At the HSE06 hybrid DFT level, a vacancy of Ge next to a vacancy of O in α-quartz GeO2 (P3121) (remark: the host may rearrange around v_Ge–v_O(0); v_Ge–v_O(0) may not be converged; v_Ge–v_O can rearrange into a lower defect) shows a net spin moment (charge 0) of 0 μB.
At the r2SCAN+rVV10 level, monoclinic RaGdCl5 (No. 15) shows a hole mass (at 14° from a) of 0.82 m_e, a hole mass (at 14° from the normal to the ab plane) of 1.9 m_e and a hole mass (along b) of 5.0 m_e.
According to r2SCAN meta-GGA, the (001) facet of monoclinic La4Al2O9 (No. 14) (terminated by 2 O over La, La, O, a half layer of O and Al) has a filled surface states above valence top of 0.76 eV, an empty surface states below conduction bottom of 0.29 eV and a tensile surface stress averaged over directions of 0.7 N/m.
At the r2SCAN+rVV10 level, orthorhombic CsCeHgS3 (No. 63) shows an energy above hull of 1 meV/atom, a cohesive energy of 4.04 eV/atom, a density of 5.30 g/cm³ and a formation energy with spin-orbit coupling of -1.530 eV/atom.
According to PET-OMat-S (machine-learned potential), Pt5Cu3 (R-3m) has a formation energy of -0.15 eV/atom.
According to r2SCAN meta-GGA, hexagonal Nb4InC2O (No. 187) has a field gradient Vzz (In) of -22.7 ×10²¹ V/m², a field gradient's asymmetry (In) of 0.00, a quadrupole coupling size (In) of 424 MHz, a highest NQR line (In) of 70.7 MHz, a field gradient Vzz (C) of 0.37 ×10²¹ V/m² and a field gradient's asymmetry (C) of 0.00.
At the r2SCAN meta-GGA level, tetragonal Zr12InAl3 (No. 123) shows an electron phonon coupling lambda of 0.45, a three lowest branches share of lambda of 10 %, a superconducting temperature of 0.73 K, a superconducting temperature anisotropic of 0.72 K, a superconducting temperature by McMillan's formula of 0.81 K and a superconducting temperature by Allen and Dynes formula of 0.82 K.
At the r2SCAN meta-GGA level, tetragonal V2CoIr2CuAl2 (No. 115) shows a field gradient's asymmetry (Cu) of 0.00, a quadrupole coupling size (Cu) of 0.967 MHz, a highest NQR line (Cu) of 0.483 MHz, a field gradient Vzz (Al) of -0.29 ×10²¹ V/m², a field gradient's asymmetry (Al) of 0.95 and a quadrupole coupling size (Al) of 1.03 MHz.
At the r2SCAN+rVV10 level, C18H16O5S (P-1) shows an electron density of states mass of 5.7 m_e, an effective density of conduction states at 300 K of 3.4e+20 per cm³, a distance to the next conduction band of 0.01 eV, a hole mass of 8.3 m_e, a hole density of states mass of 8.0 m_e and an effective density of valence states at 300 K of 5.6e+20 per cm³.
At the r2SCAN meta-GGA level, Y2AgPO2 (P63/mmc) shows a density of 5.76 g/cm³, an energy above competing phases of 200 meV/atom, a cohesive energy of 5.73 eV/atom and a states at Fermi level of 0.02 per eV per atom.
According to HSE06 hybrid DFT, Sc5AlN6 (P2/m) has a formation energy of -1.91 eV/atom.
At the r2SCAN with HSE06 band edges level, Cr substituting for Er (Cr(Er)) in tetragonal ErBi2O4Cl (No. 123) shows a zero phonon line (electron capture at charge +1) of 1.30 eV, a relaxation energy (electron capture at charge +1) of 1.32 eV, a mean phonon energy (electron capture at charge +1) of 44 meV and a classical barrier to nonradiative capture (electron capture at charge +1) of 0.00 eV.